| compound | symmetry | functional | result |
|---|---|---|---|
| Ba2TlNbO6 | R-3 | DFT (PBEsol) | cell volume (hexagonal axes) 443.9 Å³; number of formula units Z 3; volume per atom 14.80 Å³ |
| Tl2MoO6 | I-42m | r2SCAN+U | cell volume 252.5 Å³; number of formula units Z 2 |